## C12H12HoNaO12(001) slab (C2221, no. 20), top layer O, then O and O, from the bulk band edges
HSE results
remark: 4f levels left out
E_vac − E_VBM: 7.63 eV

## Cr2Rh5Ir (Amm2, no. 38)
r²SCAN results
shear elastic modulus: 118 GPa
Young modulus: 305 GPa
Poisson ratio (ν): 0.29
calculated density: 12.4 g/cc
bulk modulus under hydrostatic loading: 243 GPa
universal anisotropy: 0.43

## Cr2N (P-31m, no. 162), isolated Al impurity
r²SCAN results
remark: it replaces Cr
solution enthalpy at the solid solubility limit: 1.65 eV
volume change: 1.9 Å³ per solute atom

## MgHfZnSn (Pmmm, no. 47)
r²SCAN results
Hf quadrupolar coupling constant C_Q (absolute value): 384 MHz
frequency of the uppermost Hf NQR line: 76.0 MHz
EFG V_zz (Zn): -5.69 ×10²¹ V/m²
η of the EFG at Zn: 0.76
Zn quadrupolar coupling constant C_Q (absolute value): 16.8 MHz
frequency of the uppermost Zn NQR line: 4.62 MHz